Compound	Space group	Theory	Vibrationally corrected r²SCAN volume at 300 K [A^3/atom]
TiMoB2	Amm2	r2SCAN, at 300 K with vibrations	10.35